## InAl₂GaN₄ [I-42m, tetragonal]
PET-MAD-S 1.6 (machine-learned potential) results
unit cell volume: 188.8 Å³
number of formula units Z: 2

## InGa2Al3P6 [Cm]
PET-OMat-S (machine-learned potential) results
cell volume V: 521.5 Å³
number of atoms in the cell: 24

## B2 AlNi
rSCAN results
unit cell volume (2 atoms): 23.35 Å³

## MoO₃ [P4/nmm, tetragonal]
PET-OMat-S (machine-learned potential) results
unit cell volume (Z = 2): 116.8 Å³

## RbNbO3 [R3m]
r2SCAN+U results
conventional cell volume (hexagonal axes, 15 atoms): 205.8 Å³

## SnAgSr [P-6m2, hexagonal]
HSE03 results
conventional cell volume: 83.29 Å³
number of atoms in the cell: 3

## Nb₂TaZr [Fm-3m, cubic]
r²SCAN results
cell volume (Z = 4): 304.3 Å³

## Be₂Rh [I4/mmm, tetragonal]
PBE results
cell volume: 59.88 Å³
number of atoms in the cell: 6
volume per atom: 9.980 Å³

## 6H-Al₃Pu
r²SCAN results
volume of the unit cell: 461.8 Å³
number of atoms in the cell: 24
volume per atom: 19.24 Å³

## Ti₉O₂N₄ [P-3c1, trigonal]
r²SCAN results
unit cell volume: 333.6 Å³
number of formula units Z: 2

## Sc₂O₃ [C2/m, monoclinic]
CHGNet 0.3.0 (machine-learned potential) results
unit-cell volume: 247.0 Å³
number of atoms in the cell: 20

## Hf2ThO3I6 [Cm]
r2SCAN+D3(BJ) results
volume of the conventional unit cell (24 atoms): 614.6 Å³

## PdFeCsF₆ [Imma, orthorhombic]
r²SCAN results
volume of the unit cell: 603.4 Å³
number of atoms in the cell: 36

## monoclinic InSe
r2SCAN+rVV10 results
unit cell volume (Z = 4): 214.3 Å³

## VMo3 [P4/mmm]
HSE06 results
volume of the unit cell: 59.11 Å³
number of atoms in the cell: 4
volume per atom: 14.78 Å³

## CuEu [Pm-3m, cubic]
PBE results
cell volume V: 47.41 Å³
number of formula units Z: 1
volume per atom: 23.71 Å³

## H₄Hg₂N₂BrCl [Pmm2, orthorhombic]
r²SCAN results
unit-cell volume (Z = 1): 161.3 Å³
volume per atom: 16.13 Å³

## delta′-NbN [P63/mmc]
PBE results
conventional cell volume (Z = 2): 43.36 Å³

## orthorhombic NiGe
PBE results
volume of the unit cell: 109.5 Å³
number of atoms in the cell: 8

## PbSnO2Te [I4mm]
MACE-MPA-0 (machine-learned potential) results
unit cell volume (10 atoms): 205.6 Å³
volume per atom: 20.56 Å³

## Na3SnS3 [R-3]
r2SCAN+rVV10 results
unit cell volume (hexagonal axes, 42 atoms): 999.6 Å³
volume per atom: 23.80 Å³

## wolframite NbInO₄
r2SCAN, at 300 K with vibrations results
conventional cell volume: 146.3 Å³
number of atoms in the cell: 12

## Zr36WAl17C18 [P-6m2]
r²SCAN results
unit-cell volume (72 atoms): 1245 Å³

## ordered Hf₀.₅Ti₀.₅S₂ [P2₁, monoclinic]
r²SCAN results
volume of the unit cell: 228.0 Å³
number of atoms in the cell: 12